Calculated properties

formula  space group  case  functional  remark  result
chalcopyrite MgSiN2  I-42d  +3% biaxial strain in the (001) plane, other dimensions held  DFT-PBEsol  -  energy relative to the unstrained cell 22.42 meV/atom; mean in-plane stress, positive in tension 10.69 GPa
Cu-Zn compound CuZn2  Cmcm  -  DFT-r2SCAN  -  wavelength (dip in reflectance) 560 nm; reflectance (dip in reflectance) 31 %
Cs3Sc2Cl9  R-3c  -  DFT-r2SCAN  -  r2SCAN gap without the coupling 4.32 eV
Ba-Ag-Ga compound BaAg2Ga  R-3m  -  DFT-HSE06  -  theoretical band gap 0.00 eV
barium gallium lead oxide BaGa2PbO6  R-3  -  DFT-HSE06  -  density 6.213 g/cm³; mean distance to the nearest neighbour 2.054 Å; lattice constant a 5.326 Å; lattice constant c 18.93 Å; mean distance from the Ga site to its 3 nearest neighbours 1.960 Å
CsRbZnFeH6  P3m1  -  DFT-PBEsol  doubtful  hole mass (harmonic mean over directions) 7.342 m_e
mercury rhenium fluoride Hg2ReF6  P-31m  -  r2SCAN+rVV10  -  mean Bader charge (Hg) 0.38 e; mean Bader charge (Re) 3.01 e; mean Bader charge (F) -0.63 e
η2-CuAl  -  (20-1) facet  DFT-PBEsol  -  work function 4.28 eV